Simulation summary

DFT (r2SCAN) predicts that AuGe3Sr2 (space group Fmmm) has an Im ε_inter at ħω = 3 eV of 12 and an Im ε_inter at ħω = 5 eV of 7.2. PBEsol+DMFT gives D03 Fe3Ge (ε_biax = +3% in the (110) plane, all other strains zero) a largest lasting magnetic moment of any d shell in the paramagnetic regime of 2.453 μ_B and a max. instantaneous d moment of 2.682 μ_B. r²SCAN+rVV10 gives cubic LaSn3(100) deposited on cubic Cu3TaS4(100) (remark: this method failed a lab check: work of separation) a work of separation of 1.05 J m-2. DFT (r2SCAN) predicts that Ag2CuPd (space group F-43m) has a volume per atom of 15.3 Å³/atom. r²SCAN with HSE06 band edges gives a Va_Sc center in GeO6SbSc (space group P42nm) a trap level E_t − E_v (2−/3−) of 1.72 eV and a trap depth E_c − E_t (2−/3−) of 2.07 eV. DFT (r2SCAN) gives AgF12Ga2Mg2NO (space group Cm) a net magnetization of 0.00 μB/atom. r²SCAN+rVV10 gives BaBi2Sc (space group C2/m) a Ba 5p PDOS per atom integrated over occupied states of 6.0, an occupied Ba 5p band centre relative to E_F of -13.57 eV, a Sc 3d PDOS per atom integrated over occupied states of 1.7, an occupied Sc 3d band centre relative to E_F of -1.42 eV, a Bi 6s PDOS per atom integrated over occupied states of 1.8 and an occupied Bi 6s band centre relative to E_F of -10.23 eV. DFT (r2SCAN) predicts that the (100) face of Al16Pd7Zr6 (space group Fm-3m) (terminated by 4 Al, with Zr beneath) has a workfunction of 4.37 eV. r²SCAN shifted to the HSE06 gap + SOC gives Bi3Br2O4Tl (space group Amm2) a computed excess of the optical onset over the energy gap of 0.57 eV, an E_onset (direct absorption, α = 10/μm) of 3.46 eV, a coefficient of direct absorption for 589 nm light of 0.00 per μm and a photovoltaic efficiency limit of a 0.5 μm film from direct optical transitions of 7.7 %. DFT (r2SCAN) gives PdRu6Ta5 (space group Immm) a total DOS at the Fermi energy calculated with SOC of 0.46 per eV per atom. DFT (PBEsol) predicts that Al2CoY (space group Cmcm) has a density of states within about 0.2 eV of the Fermi energy of 0.772 states/eV per atom. r²SCAN+rVV10 predicts that Br4CaFr2 (space group I4/mmm) has an average electron effective mass of 0.35 m_0. DFT (r2SCAN) predicts that the (01-12) face of Cr6LaS8 (space group R-3) (terminated by a half-occupied layer of S, with Cr beneath) has an isotropic surface stress f (tensile positive) of 0.8 N/m. DFT (r2SCAN) gives CoSnY4 (space group C2/c) a total DOS at the Fermi energy calculated with SOC of 0.62 per eV per atom. DFT (r2SCAN) predicts that AgInW2O8 (space group C2/c) (at 300 K) has a median phonon group velocity (heat-carrying modes, minimum-κ direction) of 1.6 km/s and a median lifetime of heat-carrying phonons along the direction of lowest thermal conductivity of 12 ps. r²SCAN+rVV10 gives amorphous Si65H14N11O10 at 2.040 g/cm³ (remark: a learned potential made the glass) an E of 80.325 GPa, an average bond distance of 2.148 Å, a per-atom formation energy of -0.410 eV/atom and a hydrostatic pressure of -1.970 GPa.